First-principles data

Q: What does DFT-PBEsol give for ordered In0.4Ga0.6As0.8Sb0.2 (Cm, no. 8)?
A: The ΔHf is -0.21 eV per atom.

Task: estimate the DFT (LDA) result for Ba4In3GaBi4 (P3m1) (remark: doubtful: it includes the strain energy of another functional's geometry).
Answer: ΔHf -0.68 eV per atom